First-principles data

| crystal | space group | method | result |
|---|---|---|---|
| La2MnAgN | P4/mmm | r2SCAN | average volume of lanthanum atoms by Bader partitioning 23.0 Å3; average volume of manganese atoms by Bader partitioning 18.6 Å3; average volume of silver atoms by Bader partitioning 29.8 Å3; average volume of nitrogen atoms by Bader partitioning 13.5 Å3 |
| La2Mg4IrPt | Amm2 | r2SCAN | average volume of lanthanum atoms by Bader partitioning 25.8 Å3; average volume of magnesium atoms by Bader partitioning 11.9 Å3; average volume of iridium atoms by Bader partitioning 44.4 Å3; average volume of platinum atoms by Bader partitioning 42.2 Å3 |
| La2GaSi3 | Imm2 | r2SCAN | average volume of lanthanum atoms by Bader partitioning 22.7 Å3; average volume of gallium atoms by Bader partitioning 21.0 Å3; average volume of silicon atoms by Bader partitioning 22.2 Å3 |
| 2H-LiTaS2 | P6_3/mmc | r2SCAN | average volume of lithium atoms by Bader partitioning 3.4 Å3; average volume of tantalum atoms by Bader partitioning 13.6 Å3; average volume of sulfur atoms by Bader partitioning 22.9 Å3 |
| AlMoSbO6 | P-31c | r2SCAN | average volume of aluminum atoms by Bader partitioning 3.1 Å3; average volume of molybdenum atoms by Bader partitioning 10.7 Å3; average volume of antimony atoms by Bader partitioning 8.9 Å3; average volume of oxygen atoms by Bader partitioning 12.0 Å3 |
| BaGeO3 | P-1 | r2SCAN | average volume of barium atoms by Bader partitioning 26.2 Å3; average volume of germanium atoms by Bader partitioning 8.6 Å3; average volume of oxygen atoms by Bader partitioning 18.5 Å3 |
| CaY2Pd | Cmcm | r2SCAN | average volume of calcium atoms by Bader partitioning 17.3 Å3; average volume of yttrium atoms by Bader partitioning 29.5 Å3; average volume of palladium atoms by Bader partitioning 40.3 Å3 |
| Tl-1212 TlBa2YCu2O7 | - | r2SCAN+U | average volume of thallium atoms by Bader partitioning 19.1 Å3; average volume of barium atoms by Bader partitioning 22.0 Å3; average volume of yttrium atoms by Bader partitioning 11.8 Å3; average volume of copper atoms by Bader partitioning 10.0 Å3; average volume of oxygen atoms by Bader partitioning 13.0 Å3 |
| Ba3PuTi2O9 | P-3m1 | r2SCAN+U | average volume of barium atoms by Bader partitioning 21.8 Å3; average volume of plutonium atoms by Bader partitioning 15.1 Å3; average volume of titanium atoms by Bader partitioning 6.9 Å3; average volume of oxygen atoms by Bader partitioning 13.0 Å3 |
| Zr3Ir2Si3 | Cmcm | r2SCAN | average volume of zirconium atoms by Bader partitioning 14.4 Å3; average volume of iridium atoms by Bader partitioning 22.1 Å3; average volume of silicon atoms by Bader partitioning 15.2 Å3 |
| Y3InN | Pm-3m | r2SCAN | average volume of yttrium atoms by Bader partitioning 17.3 Å3; average volume of indium atoms by Bader partitioning 43.4 Å3; average volume of nitrogen atoms by Bader partitioning 16.0 Å3 |
| Mg2CdSeS2 | Cmc21 | r2SCAN+rVV10 | average volume of magnesium atoms by Bader partitioning 6.4 Å3; average volume of cadmium atoms by Bader partitioning 20.8 Å3; average volume of selenium atoms by Bader partitioning 38.6 Å3; average volume of sulfur atoms by Bader partitioning 37.0 Å3 |
| Sr2Cu4Ge3Si | P-4m2 | r2SCAN | average volume of strontium atoms by Bader partitioning 17.6 Å3; average volume of copper atoms by Bader partitioning 15.8 Å3; average volume of germanium atoms by Bader partitioning 21.1 Å3; average volume of silicon atoms by Bader partitioning 19.2 Å3 |
| Sr2SnGeTe4 | P2/m | r2SCAN+rVV10 | average volume of strontium atoms by Bader partitioning 20.6 Å3; average volume of tin atoms by Bader partitioning 25.3 Å3; average volume of germanium atoms by Bader partitioning 21.6 Å3; average volume of tellurium atoms by Bader partitioning 44.7 Å3 |
| Rb6At2Cl3 | C2/m | r2SCAN+rVV10 | average volume of rubidium atoms by Bader partitioning 33.7 Å3; average volume of astatine atoms by Bader partitioning 69.6 Å3; average volume of chlorine atoms by Bader partitioning 42.9 Å3 |
| ZrNi2Ge3 | I4/mmm | r2SCAN | average volume of zirconium atoms by Bader partitioning 14.6 Å3; average volume of nickel atoms by Bader partitioning 13.4 Å3; average volume of germanium atoms by Bader partitioning 16.8 Å3 |
| Y5Sb2Te2 | Cmce | r2SCAN+rVV10 | average volume of yttrium atoms by Bader partitioning 18.3 Å3; average volume of antimony atoms by Bader partitioning 37.5 Å3; average volume of tellurium atoms by Bader partitioning 41.3 Å3 |
| Cu2AuSn | Ama2 | r2SCAN | average volume of copper atoms by Bader partitioning 12.9 Å3; average volume of gold atoms by Bader partitioning 19.8 Å3; average volume of tin atoms by Bader partitioning 18.5 Å3 |
| BaCo(PO4)F | P212121 | r2SCAN+U | average volume of barium atoms by Bader partitioning 23.1 Å3; average volume of cobalt atoms by Bader partitioning 9.9 Å3; average volume of phosphorus atoms by Bader partitioning 2.8 Å3; average volume of oxygen atoms by Bader partitioning 14.2 Å3; average volume of fluorine atoms by Bader partitioning 13.5 Å3 |
| Ba3ThSe7 | Imm2 | r2SCAN+rVV10 | average volume of barium atoms by Bader partitioning 27.3 Å3; average volume of thorium atoms by Bader partitioning 21.1 Å3; average volume of selenium atoms by Bader partitioning 34.6 Å3 |
| Y3HfCo8 | R3m | r2SCAN | average volume of yttrium atoms by Bader partitioning 14.2 Å3; average volume of hafnium atoms by Bader partitioning 14.8 Å3; average volume of cobalt atoms by Bader partitioning 15.3 Å3 |
| Cd3GeO5 | P4/nmm | r2SCAN | average volume of cadmium atoms by Bader partitioning 15.4 Å3; average volume of germanium atoms by Bader partitioning 7.9 Å3; average volume of oxygen atoms by Bader partitioning 13.7 Å3 |
| CaSiO3 | P21/c | r2SCAN | average volume of calcium atoms by Bader partitioning 12.0 Å3; average volume of silicon atoms by Bader partitioning 2.8 Å3; average volume of oxygen atoms by Bader partitioning 15.5 Å3 |
| ZrTi4Pd5 | P4/mmm | r2SCAN | average volume of zirconium atoms by Bader partitioning 14.9 Å3; average volume of titanium atoms by Bader partitioning 10.8 Å3; average volume of palladium atoms by Bader partitioning 20.3 Å3 |
| Ba2As2S5 | Pca2_1 | r2SCAN+rVV10 | average volume of barium atoms by Bader partitioning 26.5 Å3; average volume of arsenic atoms by Bader partitioning 18.1 Å3; average volume of sulfur atoms by Bader partitioning 29.8 Å3 |
| MgAl2O4 | P3m1 | r2SCAN | average volume of magnesium atoms by Bader partitioning 4.7 Å3; average volume of aluminum atoms by Bader partitioning 3.3 Å3; average volume of oxygen atoms by Bader partitioning 13.6 Å3 |
| YbMn2 | Ama2 | r2SCAN | average volume of ytterbium atoms by Bader partitioning 17.8 Å3; average volume of manganese atoms by Bader partitioning 21.3 Å3 |
| C7H4N2F2 | P-1 | r2SCAN+rVV10 | average volume of carbon atoms by Bader partitioning 9.4 Å3; average volume of hydrogen atoms by Bader partitioning 5.5 Å3; average volume of nitrogen atoms by Bader partitioning 20.0 Å3; average volume of fluorine atoms by Bader partitioning 14.5 Å3 |
| ZrMnCoSi2 | I-4m2 | r2SCAN | average volume of zirconium atoms by Bader partitioning 14.1 Å3; average volume of manganese atoms by Bader partitioning 11.6 Å3; average volume of cobalt atoms by Bader partitioning 13.2 Å3; average volume of silicon atoms by Bader partitioning 16.5 Å3 |
| V2Mo5 | C2/m | r2SCAN | average volume of vanadium atoms by Bader partitioning 10.8 Å3; average volume of molybdenum atoms by Bader partitioning 16.5 Å3 |
| Mg2Rh2Al | P4/mbm | r2SCAN | average volume of magnesium atoms by Bader partitioning 6.1 Å3; average volume of rhodium atoms by Bader partitioning 30.4 Å3; average volume of aluminum atoms by Bader partitioning 9.0 Å3 |
| Ga2ZrBr4Cl2 | C2/m | r2SCAN+rVV10 | average volume of gallium atoms by Bader partitioning 26.9 Å3; average volume of zirconium atoms by Bader partitioning 12.3 Å3; average volume of bromine atoms by Bader partitioning 35.6 Å3; average volume of chlorine atoms by Bader partitioning 30.4 Å3 |